With r2SCAN + SOC, we obtain for holes in RbAuI₃ in C2/m (remark: The undoped crystal's own electrons and holes change the coefficient by 10 μV/K or more up to 10¹⁹ per cm³ at 600 K and up to 10²⁰ at 900 K, and the second set's often at heavier doping and lower temperature too. Those values, of which some even have their sign reversed, hang on the gap, and on giving electrons and holes the same relaxation time. r2SCAN usually makes a gap too narrow. HSE06 gives these bands a gap of 0.79 eV) a S at carrier concentration 1e+18 cm⁻³ and T = 900 K of -182 μV K⁻¹, a S at carrier concentration 1e+19 cm⁻³ and T = 900 K of 3 μV K⁻¹, a S at carrier concentration 1e+20 cm⁻³ and T = 900 K of 267 μV K⁻¹ and a S at carrier concentration 1e+21 cm⁻³ and T = 900 K of 99 μV K⁻¹.
Calculations on holes in X2-Lu2SiO5 in C2/c with HSE06 + SOC yield a S at carrier concentration 1e+19 cm⁻³ and T = 900 K of 573 μV K⁻¹, a S at carrier concentration 1e+20 cm⁻³ and T = 900 K of 373 μV K⁻¹ and a S at carrier concentration 1e+21 cm⁻³ and T = 900 K of 166 μV K⁻¹.
With r2SCAN + SOC, we obtain for electrons in AuOF in R-3 a S at carrier concentration 1e+18 cm⁻³ and T = 900 K of -734 μV K⁻¹, a S at carrier concentration 1e+19 cm⁻³ and T = 900 K of -535 μV K⁻¹, a S at carrier concentration 1e+20 cm⁻³ and T = 900 K of -337 μV K⁻¹ and a S at carrier concentration 1e+21 cm⁻³ and T = 900 K of -136 μV K⁻¹.
With HSE06 + SOC, we obtain for conduction electrons in Sb₄SiTe₇ in P3̄m1 a S at carrier concentration 1e+20 cm⁻³ and T = 900 K of -156 μV K⁻¹ and a S at carrier concentration 1e+21 cm⁻³ and T = 900 K of -99 μV K⁻¹.
With HSE06 + SOC, we obtain for holes in barium magnesium tetrafluoride in Cmc2₁ (remark: The holes are so heavy that they may hop rather than move in bands, which the calculation assumes) a S at carrier concentration 1e+18 cm⁻³ and T = 900 K of 926 μV K⁻¹, a S at carrier concentration 1e+19 cm⁻³ and T = 900 K of 728 μV K⁻¹, a S at carrier concentration 1e+20 cm⁻³ and T = 900 K of 530 μV K⁻¹ and a S at carrier concentration 1e+21 cm⁻³ and T = 900 K of 331 μV K⁻¹.
Calculations on holes in rhombohedral tetraaluminium tricarbide in R3̄m with r2SCAN + SOC yield a S at carrier concentration 1e+18 cm⁻³ and T = 900 K of 773 μV K⁻¹, a S at carrier concentration 1e+19 cm⁻³ and T = 900 K of 575 μV K⁻¹, a S at carrier concentration 1e+20 cm⁻³ and T = 900 K of 376 μV K⁻¹ and a S at carrier concentration 1e+21 cm⁻³ and T = 900 K of 180 μV K⁻¹.
With r2SCAN + SOC, we obtain for conduction electrons in titanium(IV) oxysulfate in C2/c a S at carrier concentration 1e+18 cm⁻³ and T = 900 K of -821 μV K⁻¹, a S at carrier concentration 1e+19 cm⁻³ and T = 900 K of -622 μV K⁻¹, a S at carrier concentration 1e+20 cm⁻³ and T = 900 K of -424 μV K⁻¹ and a S at carrier concentration 1e+21 cm⁻³ and T = 900 K of -224 μV K⁻¹.
Calculations on holes in InGa5As4 in R3m with HSE06 + SOC yield a S at carrier concentration 1e+18 cm⁻³ and T = 900 K of -1 μV K⁻¹, a S at carrier concentration 1e+19 cm⁻³ and T = 900 K of -1 μV K⁻¹ and a S at carrier concentration 1e+21 cm⁻³ and T = 900 K of 4 μV K⁻¹.
With HSE06 + SOC, we obtain for holes in Zn₂SeS in P3m1 a S at carrier concentration 1e+18 cm⁻³ and T = 900 K of 640 μV K⁻¹, a S at carrier concentration 1e+19 cm⁻³ and T = 900 K of 444 μV K⁻¹, a S at carrier concentration 1e+20 cm⁻³ and T = 900 K of 259 μV K⁻¹ and a S at carrier concentration 1e+21 cm⁻³ and T = 900 K of 116 μV K⁻¹.
Calculations on conduction electrons in Y₅ScN₆ in C2/m with HSE06 + SOC yield a S at carrier concentration 1e+18 cm⁻³ and T = 900 K of -576 μV K⁻¹, a S at carrier concentration 1e+19 cm⁻³ and T = 900 K of -391 μV K⁻¹, a S at carrier concentration 1e+20 cm⁻³ and T = 900 K of -202 μV K⁻¹ and a S at carrier concentration 1e+21 cm⁻³ and T = 900 K of -63 μV K⁻¹.
With HSE06 + SOC, we obtain for holes in HgAsP in P3m1 a S at carrier concentration 1e+18 cm⁻³ and T = 900 K of -50 μV K⁻¹, a S at carrier concentration 1e+19 cm⁻³ and T = 900 K of 369 μV K⁻¹, a S at carrier concentration 1e+20 cm⁻³ and T = 900 K of 295 μV K⁻¹ and a S at carrier concentration 1e+21 cm⁻³ and T = 900 K of 128 μV K⁻¹.
With r2SCAN + SOC, we obtain for holes in CaCdGe in P-62m (remark: The undoped crystal's own electrons and holes change the coefficient by 10 μV/K or more up to 10²⁰ per cm³ at 300 K, up to 10²⁰ at 600 K and up to 10²⁰ at 900 K, and the second set's often at heavier doping and lower temperature too. Those values, of which some even have their sign reversed, hang on the overlap, and on giving electrons and holes the same relaxation time. r2SCAN can close a real gap. HSE06 gives these bands no gap) a S at carrier concentration 1e+18 cm⁻³ and T = 900 K of -79 μV K⁻¹, a S at carrier concentration 1e+19 cm⁻³ and T = 900 K of -76 μV K⁻¹, a S at carrier concentration 1e+20 cm⁻³ and T = 900 K of -43 μV K⁻¹ and a S at carrier concentration 1e+21 cm⁻³ and T = 900 K of 62 μV K⁻¹.
With HSE06 + SOC, we obtain for holes in antimony(III) selenide in P2₁/m a S at carrier concentration 1e+18 cm⁻³ and T = 900 K of 132 μV K⁻¹, a S at carrier concentration 1e+19 cm⁻³ and T = 900 K of 279 μV K⁻¹, a S at carrier concentration 1e+20 cm⁻³ and T = 900 K of 138 μV K⁻¹ and a S at carrier concentration 1e+21 cm⁻³ and T = 900 K of 85 μV K⁻¹.
With HSE06 + SOC, we obtain for holes in Ca₂InAlS₅ in Cmc2₁ a S at carrier concentration 1e+18 cm⁻³ and T = 900 K of 770 μV K⁻¹, a S at carrier concentration 1e+19 cm⁻³ and T = 900 K of 572 μV K⁻¹, a S at carrier concentration 1e+20 cm⁻³ and T = 900 K of 374 μV K⁻¹ and a S at carrier concentration 1e+21 cm⁻³ and T = 900 K of 182 μV K⁻¹.
With r2SCAN + SOC, we obtain for holes in ZnAu₂O₄ in I4₁/a a S at carrier concentration 1e+18 cm⁻³ and T = 900 K of 788 μV K⁻¹, a S at carrier concentration 1e+19 cm⁻³ and T = 900 K of 591 μV K⁻¹, a S at carrier concentration 1e+20 cm⁻³ and T = 900 K of 392 μV K⁻¹ and a S at carrier concentration 1e+21 cm⁻³ and T = 900 K of 192 μV K⁻¹.
Calculations on holes in NaNbO₂F₂ in P2₁/c with HSE06 + SOC (remark: The holes are so heavy that they may hop rather than move in bands, which the calculation assumes) yield a S at carrier concentration 1e+18 cm⁻³ and T = 900 K of 847 μV K⁻¹, a S at carrier concentration 1e+19 cm⁻³ and T = 900 K of 648 μV K⁻¹, a S at carrier concentration 1e+20 cm⁻³ and T = 900 K of 450 μV K⁻¹ and a S at carrier concentration 1e+21 cm⁻³ and T = 900 K of 251 μV K⁻¹.
Calculations on conduction electrons in BaSrO₂ in R3̄m with r2SCAN + SOC yield a S at carrier concentration 1e+18 cm⁻³ and T = 900 K of -662 μV K⁻¹, a S at carrier concentration 1e+19 cm⁻³ and T = 900 K of -464 μV K⁻¹, a S at carrier concentration 1e+20 cm⁻³ and T = 900 K of -270 μV K⁻¹ and a S at carrier concentration 1e+21 cm⁻³ and T = 900 K of -103 μV K⁻¹.